| Compound | Symmetry | Method | Result |
|---|---|---|---|
| Hf3ZrS8 | R-3m | r²SCAN+rVV10 | cell volume (hexagonal axes) 821.9 Å³; number of atoms in the cell 36; volume per atom 22.83 Å³ |
| tetragonal BaZnSb2 | P4/nmm | MACE-MPA-0 (machine-learned potential) | cell volume (8 atoms) 249.2 Å³; volume per atom 31.16 Å³ |
| hexagonal FePdS2 | P-6m2 | r2SCAN | cell volume (Z = 1) 63.87 Å³ |
| Ti5Te6 | C2/m | r²SCAN+rVV10 | cell volume 522.5 Å³; number of formula units Z 2 |
| monoclinic BiSb3Se3Te3 | Cm | PBE+D3(BJ) | cell volume 590.0 Å³; number of formula units Z 2 |
| cubic HfCu2In | Fm-3m | PBEsol | cell volume (16 atoms) 251.3 Å³ |
| monoclinic Al2B4P5N | Cm | PBE | cell volume (24 atoms) 310.9 Å³ |
| monoclinic MgZnSiO4 | C2/m | PBE | cell volume 305.7 Å³; number of atoms in the cell 28 |